Computed values

compound & space group & theory & result \\
\hline
BAl₃P₃As & Pm & optB88-vdW & volume of the conventional unit cell (Z = 1) 152.3 Å³ \\
YRhC2 & Amm2 & OFR2 & unit cell volume (8 atoms) 105.1 Å³ \\
RbSbBr₆ & C2/c & r2SCAN+rVV10 & unit-cell volume 1032 Å³; number of atoms in the cell 32; volume per atom 32.25 Å³ \\
Mg2AgGaS4 & I-42m & LDA & conventional cell volume 338.7 Å³; number of formula units Z 2; volume per atom 21.17 Å³ \\
Be₂Zn₃Se₃TeS & Cm & HSE & unit cell volume (Z = 2) 419.1 Å³ \\
TeSe & P63/mmc & GGA-PBEsol & unit cell volume 99.70 Å³; number of atoms in the cell 4; volume per atom 24.92 Å³ \\
AlAmO₃ & I4/mcm & r²SCAN & cell volume (Z = 4) 211.0 Å³ \\
Mg₇Cd & P6̄m2 & HSE & volume of the conventional unit cell 178.0 Å³; number of formula units Z 1 \\
ordered Sn₀.₅Si₀.₅Se₂ & I4̄ & rev-vdW-DF2 & unit cell volume 345.0 Å³; number of atoms in the cell 12; volume per atom 28.75 Å³ \\
ordered AlP₀.₂As₀.₈ & R3m & PET-OMAD-S (machine-learned potential) & cell volume V (hexagonal axes) 671.5 Å³; number of atoms in the cell 30; volume per atom 22.38 Å³ \\
Sr₂Al₃Ga₅S₁₄ & P1 & GGA-PBEsol & volume of the conventional unit cell 575.3 Å³; number of formula units Z 1 \\
In₄GaScP₆ & Pmm2 & r²SCAN & volume of the conventional unit cell (Z = 1) 298.2 Å³ \\
Ba₂SrCaSe₄ & Cmmm & r²SCAN & volume of the unit cell 527.3 Å³; number of formula units Z 2 \\
Si₅C₄Ge & R3m & GGA-PBEsol & unit cell volume (hexagonal axes) 358.9 Å³; number of formula units Z 3 \\
keutschite (AgCu₂AsS₄) & - & HSE & unit cell volume (16 atoms) 316.3 Å³ \\
NbRhNi & P6₃/mmc & LDA & cell volume 80.10 Å³; number of atoms in the cell 6 \\
TaMo₃CN & Imm2 & PET-OMAD-S (machine-learned potential) & conventional cell volume 147.8 Å³; number of formula units Z 2 \\
Sn₆Si₃Ge & R3m & r²SCAN & unit cell volume (hexagonal axes) 871.2 Å³; number of formula units Z 3 \\
Sc₄Hf₈Ta₄C₁₅ & R3̄m & r²SCAN & conventional cell volume (hexagonal axes, Z = 3) 1163 Å³; volume per atom 12.51 Å³ \\
vanadium(IV) oxide (VO₂) & Pbcn & vdW-DF & unit-cell volume (12 atoms) 122.1 Å³ \\
Mo₂CoAl & F4̄3m & GGA-PBE & unit-cell volume 225.6 Å³; number of atoms in the cell 16 \\
perovskite-type rubidium niobate & Amm2 & r²SCAN & cell volume 137.8 Å³; number of formula units Z 2 \\
YMg₅Pt & Cmcm & r²SCAN & unit-cell volume 614.3 Å³; number of atoms in the cell 28; volume per atom 21.94 Å³ \\
NaCu2S2 & P-3m1 & r²SCAN & unit cell volume (5 atoms) 84.85 Å³ \\
LaMg₂Ag & F4̄3m & r²SCAN & unit cell volume 392.8 Å³; number of formula units Z 4 \\
GaVC₂ & P3m1 & SevenNet-l3i5 (machine-learned potential) & cell volume V 93.34 Å³; number of formula units Z 2 \\
ordered HgTa₀.₅Nb₀.₅O₃ & P1 & HSE & cell volume V (10 atoms) 181.4 Å³ \\
RbFe₂P₂ & I4/mmm & r²SCAN & volume of the unit cell (10 atoms) 207.4 Å³; volume per atom 20.74 Å³ \\
NiRh₂Ti₃ & P3̄m1 & GGA-PBEsol & volume of the unit cell 84.34 Å³; number of formula units Z 1 \\
KIrS₂ & P3m1 & HSE & cell volume (Z = 1) 86.87 Å³ \\
In4SbAs3 & Pmn21 & HSE & unit cell volume 480.5 Å³; number of formula units Z 2; volume per atom 30.03 Å³ \\
NbNiPt & C2/c & PET-OMat-S (machine-learned potential) & unit cell volume (12 atoms) 177.3 Å³ \\